PBEsol predicts that Ba2RuInO6 (space group Fm-3m) (remark: not the ground state) has a conventional cell volume of 545.8 Å³ and a number of atoms in the cell of 40. r2SCAN+U gives Mn1 O6 Sr1 Te1 (space group P312, no. 149) a conventional cell volume (9 atoms) of 121.3 Å³.